First-principles data

- cubic WMnFeAl (F-43m, No. 216): DFT (r2SCAN) DOS at the Fermi level (SOC included) 0.08 per eV per atom, cohesive energy with SOC 4.84 eV/atom